compound; symmetry; theory; result
CsY4SnS4; R-3m; r2SCAN meta-GGA; "conventional cell volume (hexagonal axes) 777.6 Å³; number of atoms in the cell 30; volume per atom 25.92 Å³"
ordered MgS0.25Se0.25Te0.5; P3m1; MACE-MPA-0 (machine-learned potential); conventional cell volume (8 atoms) 237.3 Å³
MgSiN2 (magnesium silicon nitride); R3m; rSCAN; conventional cell volume (hexagonal axes, 12 atoms) 128.9 Å³
Ba4AgAs; R-3m; r2SCAN+rVV10; "conventional cell volume (hexagonal axes, Z = 3) 900.0 Å³; volume per atom 50.00 Å³"
HgSnBi2; Fm-3m; r2SCAN meta-GGA; "conventional cell volume 462.0 Å³; number of formula units Z 4"
Ba4SrAu; P21/m; r2SCAN+D3(BJ)-ATM; "conventional cell volume 634.3 Å³; number of formula units Z 2; volume per atom 52.86 Å³"
KCsO; P4/nmm; DFT (PBEsol); conventional cell volume (6 atoms) 161.0 Å³
K3OBr; P4/mbm; DFT (PBEsol); conventional cell volume (Z = 2) 276.4 Å³